First-principles data

r2SCAN+U predicts that CoRuO4 (P21/c) has a formation energy relative to the convex hull of 38 meV atom⁻¹ and a calculated density of 6.04 g/cm³.
r2SCAN gives NaAgF6 (R-3) a formation energy relative to the convex hull of 0.0 meV atom⁻¹, a crystal binding energy relative to isolated atoms of 2.59 eV atom⁻¹ and a calculated density of 3.67 g/cm³.